First-principles data

## YBi(PO4)2 [I-4m2], N on O's site, site 8i at 0.17 0 0.66
r2SCAN with HSE06 band edges results
(+/0) defect level above the top of the valence band: 1.01 eV
(+/0) defect level below the bottom of the conduction band: 5.23 eV
(0/−) defect level above the top of the valence band: 1.84 eV
(0/−) defect level below the bottom of the conduction band: 4.41 eV

## TaNiAl [Imma]
r2SCAN results
reflectance at 450 nm: 49 %
reflectance at 550 nm: 54 %
reflectance at 633 nm: 57 %
reflectance at 650 nm: 58 %

## C54 TiSi2 [Fddd, orthorhombic], substitutional vanadium on the Si site, 1 in 24
HSE06 results
substitution energy E_sub: 1.27 eV

## glassy Ge–Si–As–Te (19 at.% Ge, 20 at.% Si, 15 at.% As and 46 at.% Te)
r2SCAN with HSE06's shift results
remark: a learned potential made the glass; this method failed a lab check: Tauc gap, between like materials
calculated Tauc band gap: 0.570 eV

## YZnPS [R-3m, rhombohedral]
r2SCAN+rVV10 results
effective mass of electrons in the (001) plane: 0.29 m₀
electron effective mass along c: 0.97 m₀

## Mg3Ir2Ag [P4/mmm, tetragonal]
revTPSS results
calculated VBM–CBM gap: 0.00 eV

## Ca3InP3 [Pnma], C on P's site, site 4c at 0.05 0.25 0.37, in the growth that favours it most
r2SCAN with HSE06 band edges results
remark: further charges may be stable
defect formation energy at mid-gap: 2.33 eV

## ZrSe5 [Cmcm, orthorhombic]
r2SCAN+D3(BJ) results
remark: doubtful
lowest zone-centre optic mode frequency (negative when imaginary): -49.01 cm-1

## bilayer MoCu2S4
r2SCAN+rVV10 results
normal interface stiffness (Knn): 53.8 GPa/nm
shear-mode force constant per unit area: 18.4 GPa/nm
z_min(upper-layer nuclei) − z_max(lower-layer nuclei): 2.611 angstrom

## Mg3Ni2Si4 [C2/m]
r2SCAN results
reflectance trough wavelength: 560 nm
dip reflectance: 48 %

## LaSc2Au3 [P4/mmm, tetragonal]
r2SCAN results
ħω_p: 4.79 eV
vF,rms: 5.37 ×10⁵ m/s
bulk resistivity × electron mean free path: 12.1 ×10⁻¹⁶ Ω m²
min. plasma freq.: 2.78 eV
maximum plasma frequency: 5.53 eV
electrical resistivity times electron mean free path (ρ·λ) for transport along the best axis: 9.31 ×10⁻¹⁶ Ω m²

## Ca2AlO3F [P4/nmm]
r2SCAN results
minimum aluminum–oxygen bond distance d_min: 1.81 angstrom
minimum calcium–oxygen bond distance d_min: 2.27 angstrom
minimum calcium–fluorine bond distance d_min: 2.32 angstrom

## Na2S2O7 [P-1, triclinic], free holes
r2SCAN + spin-orbit coupling results
remark: The holes are so heavy that they may hop rather than move in bands, which the calculation assumes
maximum power factor divided by relaxation time at 300 K: 4.6 ×10¹⁰ W/(m K² s)
maximum power factor divided by relaxation time at 600 K: 4.4 ×10¹⁰ W/(m K² s)
maximum power factor divided by relaxation time at 900 K: 3.9 ×10¹⁰ W/(m K² s)

## La2Ni3 on In2AsP(001)
r2SCAN with HSE06 band edges results
remark: this method failed its lab check
φBn: -0.29 eV
φBp: 1.04 eV

## PaVO4 [Cmmm, orthorhombic]
r2SCAN results
magnetic moment: 0.33 Bohr magnetons per atom

## AgAl2Te3I [Cm]
r2SCAN+rVV10 results
4d-projected electron count per Ag site in the occupied bands: 9.9
centroid of the occupied Ag 4d PDOS (E_VBM = 0): -3.84 eV
3p-projected electron count per Al site in the occupied bands: 1.8
5s-projected electron count per Te site in the occupied bands: 1.7
centroid of the occupied Te 5s PDOS (E_VBM = 0): -11.45 eV
5p-projected electron count per Te site in the occupied bands: 4.5

## AgGaSnTe4 [I-4, tetragonal]
r2SCAN and r2SCAN+rVV10 results
refractive index for light polarized perpendicular to the c axis: 3.226
refractive index nc (E ∥ c): 3.291

## sulvanite-type Cu3VTe4 [P-43m], I on Te's site, in the growth that favours it most
r2SCAN+rVV10 with HSE06 band edges results
remark: further charges may be stable
defect formation energy ΔHD,q (q = +1, EF = EV): 0.86 eV
defect formation energy ΔHD,q (q = 0, EF = EV): 1.27 eV

## BaCu3Si [P4/nmm]
r2SCAN results
Bader volume averaged over Ba sites: 24.6 Å^3
Bader volume averaged over Cu sites: 17.1 Å^3
Bader volume averaged over Si sites: 19.3 Å^3

## Y4LuP5 [I4/m, tetragonal]
OFR2 results
DOS near EF (about ±0.2 eV): 0.098 states/eV per atom

## yavapaiite-type BaHf(PO4)2, electrons as charge carriers
HSE06 + spin-orbit coupling results
Seebeck coefficient (1e+18 cm⁻³ doping, 600 K): -674 μV K⁻¹
Seebeck coefficient (1e+19 cm⁻³ doping, 600 K): -476 μV K⁻¹
Seebeck coefficient (1e+20 cm⁻³ doping, 600 K): -286 μV K⁻¹
Seebeck coefficient (1e+21 cm⁻³ doping, 600 K): -119 μV K⁻¹

## TbCl2F [C2/c], at 600 K
r2SCAN results
lattice thermal conductivity along the a axis: 1.3 W/m·K
lattice thermal conductivity along [010]: 1.0 W/m·K
lattice thermal conductivity along [001]: 1.5 W/m·K

## BiTaO4 [I41/amd]
r2SCAN results
Debye temperature ΘD from the average sound velocity: 283.7 K

## Ag12CuAu3Te6S2 [R32]
r2SCAN+rVV10 results
modulus of rigidity: 14 GPa
Young's modulus: 39 GPa

## BaCu6Ge2S8 [Pbcm, orthorhombic], vacant Ge site, site 4c at 0.01 0.25 0
r2SCAN with HSE06 band edges results
relaxation energy for hole capture in charge state -2: 0.11 eV
full width at half maximum of the emission band at 300 K for hole capture at charge -2: 0.18 eV

## CaNi4Ge6 [I-42m, tetragonal]
r2SCAN results
atomic volume: 15.6 Å³/atom

## RbTiCl3 [C2/m]
HSE06 results
magnitude of the largest Ti magnetic moment within atomic spheres: 1.59 μB

## PaOSI [R3m]
r2SCAN+rVV10 shifted to the HSE06 gap results
n(E ⊥ c) at 589 nm: 3.33
refractive index along the c axis at 589 nm: 3.15

## o-HfO2 [Pca21, orthorhombic], substitutional Zr on the Hf site complexed with substitutional Ta on the Hf site
PBE0 results
association energy (positive = bound) for Ta_{Hf}^{•} + Zr_{Hf}^{×} -> (Ta_{Hf}–Zr_{Hf})^{•}: 0.01 eV
association energy (positive = bound) for Ta_{Hf}^{×} + Zr_{Hf}^{×} -> (Ta_{Hf}–Zr_{Hf})^{×}: 0.01 eV
association energy (positive = bound) for Ta_{Hf}′ + Zr_{Hf}^{×} -> (Ta_{Hf}–Zr_{Hf})′: 0.02 eV

## Ti3Mn3SiAs2 [P-62m, hexagonal]
r2SCAN results
imaginary dielectric function ε2 (interband only) at 0.5 eV: 42
imaginary dielectric function ε2 (interband only) at 0.75 eV: 34
imaginary dielectric function ε2 (interband only) at 1 eV: 31
imaginary dielectric function ε2 (interband only) at 1.25 eV: 27
imaginary dielectric function ε2 (interband only) at 1.5 eV: 24
imaginary dielectric function ε2 (interband only) at 2 eV: 25

## NiPdAg [P4/nmm, tetragonal]
r2SCAN results
mean ε2 over 800–2500 nm (interband only, no Drude term): 39

## KAuPaTe3 [Cmcm, orthorhombic]
r2SCAN+rVV10 results
max. atomic-sphere spin moment ms: 1.08 μB